Q: What does r2SCAN give for Ni2Y3Zn4 (space group C2/m)?
A: The second-order elastic constant C46 is -3.7 GPa.

Q: What does r2SCAN+rVV10 give for Li2C5O5·2H2O (space group C2/c)?
A: The second-order elastic constant C44 is 4.3 GPa, the second-order elastic constant C55 is 5.7 GPa, the second-order elastic constant C66 is 18.5 GPa, the second-order elastic constant C15 is 12.3 GPa, the second-order elastic constant C25 is 7.6 GPa and the second-order elastic constant C35 is -2.1 GPa.

Q: What does r2SCAN give for troilite (FeS)?
A: The second-order elastic constant C11 is 135 GPa, the second-order elastic constant C12 is 56.4 GPa, the second-order elastic constant C13 is 53.1 GPa, the second-order elastic constant C33 is 173 GPa and the second-order elastic constant C44 is 16.2 GPa.

Q: What does r2SCAN+rVV10 give for Se2Ti (space group R-3m)?
A: The second-order elastic constant C11 is 113 GPa, the second-order elastic constant C12 is 25.3 GPa, the second-order elastic constant C13 is 10.2 GPa, the second-order elastic constant C33 is 39.4 GPa, the second-order elastic constant C44 is 4.6 GPa and the second-order elastic constant C14 is -1.0 GPa.

Task: estimate the r2SCAN+rVV10 result for MoTe2 (space group P-6m2) (remark: elastically unstable).
Answer: second-order elastic constant C11 116 GPa, second-order elastic constant C12 27.7 GPa, second-order elastic constant C13 5.2 GPa, second-order elastic constant C33 31.4 GPa and second-order elastic constant C44 -7.1 GPa

Q: What does r2SCAN give for BRh3Si (space group P21/m)?
A: The second-order elastic constant C44 is 118 GPa, the second-order elastic constant C55 is 73.6 GPa, the second-order elastic constant C66 is 111 GPa, the second-order elastic constant C15 is -40.2 GPa, the second-order elastic constant C25 is 0.8 GPa and the second-order elastic constant C35 is -15.3 GPa.

Q: What does r2SCAN give for AgCoLa2 (space group P21/m)?
A: The second-order elastic constant C44 is 18.4 GPa, the second-order elastic constant C55 is 14.0 GPa, the second-order elastic constant C66 is 24.3 GPa, the second-order elastic constant C15 is -6.5 GPa, the second-order elastic constant C25 is 0.6 GPa and the second-order elastic constant C35 is 2.9 GPa.

Task: estimate the r2SCAN+rVV10 result for AuSbTe (space group C2/c).
Answer: second-order elastic constant C46 -0.5 GPa

Task: estimate the r2SCAN+U result for K2Mn2O3 (space group P21/c).
Answer: second-order elastic constant C44 36.2 GPa, second-order elastic constant C55 14.7 GPa, second-order elastic constant C66 29.1 GPa, second-order elastic constant C15 2.6 GPa, second-order elastic constant C25 -4.0 GPa and second-order elastic constant C35 11.4 GPa

Task: estimate the r2SCAN result for MgNi2Sn4 (space group R-3m).
Answer: second-order elastic constant C11 141 GPa, second-order elastic constant C12 55.4 GPa, second-order elastic constant C13 49.3 GPa, second-order elastic constant C33 108 GPa, second-order elastic constant C44 46.4 GPa and second-order elastic constant C14 -7.0 GPa

Task: estimate the r2SCAN result for La2Mo2N5 (space group P4/mmm).
Answer: second-order elastic constant C11 421 GPa, second-order elastic constant C12 176 GPa, second-order elastic constant C13 99.1 GPa, second-order elastic constant C33 279 GPa, second-order elastic constant C44 75.0 GPa and second-order elastic constant C66 144 GPa

Q: What does r2SCAN+U and HSE06 give for MnO6Sc2Ti (space group R3)?
A: The second-order elastic constant C11 is 313 GPa, the second-order elastic constant C12 is 157 GPa, the second-order elastic constant C13 is 109 GPa, the second-order elastic constant C33 is 252 GPa, the second-order elastic constant C44 is 72.2 GPa and the second-order elastic constant C14 is 14.2 GPa.

Q: What does r2SCAN give for Co2Ti2Zr (space group I4/mmm)?
A: The second-order elastic constant C11 is 218 GPa, the second-order elastic constant C12 is 120 GPa, the second-order elastic constant C13 is 127 GPa, the second-order elastic constant C33 is 213 GPa, the second-order elastic constant C44 is 38.8 GPa and the second-order elastic constant C66 is 80.1 GPa.

Task: estimate the r2SCAN+U result for B4BaO12V3 (space group P1).
Answer: second-order elastic constant C24 -25.0 GPa, second-order elastic constant C25 -9.4 GPa, second-order elastic constant C26 -34.8 GPa, second-order elastic constant C34 -37.6 GPa, second-order elastic constant C35 -32.9 GPa and second-order elastic constant C36 8.4 GPa

Q: What does r2SCAN give for Hf2ON2 (space group P1)?
A: The second-order elastic constant C11 is 373 GPa, the second-order elastic constant C12 is 148 GPa, the second-order elastic constant C13 is 152 GPa, the second-order elastic constant C22 is 372 GPa, the second-order elastic constant C23 is 156 GPa and the second-order elastic constant C33 is 375 GPa.

Task: estimate the r2SCAN+rVV10 result for AgSe3Te (space group C2/m).
Answer: second-order elastic constant C11 43.2 GPa, second-order elastic constant C12 15.4 GPa, second-order elastic constant C13 28.0 GPa, second-order elastic constant C22 63.4 GPa, second-order elastic constant C23 19.5 GPa and second-order elastic constant C33 66.4 GPa